CaGe3S4 (Pm) by r2SCAN+rVV10 (remark: doubtful: this method may have relaxed the cell to another structure than the given one) => shear modulus (Hill average) 29.42 GPa, Young's modulus (Hill average) 72.55 GPa
Ta3VPt12 (Fmm2) by PET-OMAD-S (machine-learned potential) => shear modulus (Hill average) 102.6 GPa, Young's modulus (Hill average) 273.3 GPa, highest zone-centre vibration of the computed cell 222.1 cm⁻¹, energy of mixing from VPt3 and TaPt3 in the Pmmn structure 3.379 meV/atom, Poisson's ratio (Hill average) 0.332, longitudinal speed of sound in a polycrystal 4.495 km/s
TlHgInCl6 (P312) by SevenNet-l3i5 (machine-learned potential) => shear modulus (Hill average) 3.40 GPa, Young's modulus (Hill average) 9.61 GPa, elastic constant C11 33.49 GPa, elastic constant C12 22.86 GPa, elastic constant C13 13.02 GPa, elastic constant C33 17.15 GPa
Cs2KWBrCl5 (I4mm) by SevenNet-l3i5 (machine-learned potential) => shear modulus (Hill average) 5.72 GPa, Young's modulus (Hill average) 15.24 GPa, elastic constant C11 23.46 GPa, elastic constant C12 15.56 GPa, elastic constant C13 6.67 GPa, elastic constant C33 31.26 GPa
ZnIn2SnN4 (I-4) by MACE-MPA-0+D3(BJ) (machine-learned potential) => shear modulus (Hill average) 54.76 GPa, Young's modulus (Hill average) 145.2 GPa, elastic constant C11 178.9 GPa, elastic constant C12 120.5 GPa, elastic constant C13 118.4 GPa, elastic constant C33 179.3 GPa
AgInSnTe4 (I-4) by PBEsol => shear modulus (Hill average) 14.95 GPa, Young's modulus (Hill average) 38.15 GPa, elastic constant C11 40.40 GPa, elastic constant C12 22.36 GPa, elastic constant C13 22.18 GPa, elastic constant C33 41.11 GPa
Nb6Mo5Ni (Immm) by SevenNet-0 (machine-learned potential) => shear modulus (Hill average) 34.36 GPa, Young's modulus (Hill average) 97.97 GPa, Poisson's ratio (Hill average) 0.426, longitudinal speed of sound in a polycrystal 5.401 km/s, transverse speed of sound in a polycrystal 1.943 km/s, elastic Debye temperature 257.3 K
half-Heusler LiAlGe by AM05 => shear modulus (Hill average) 53.39 GPa, Young's modulus (Hill average) 123.8 GPa, elastic constant C11 122.8 GPa, elastic constant C12 29.33 GPa, elastic constant C44 58.33 GPa, Poisson's ratio (Hill average) 0.159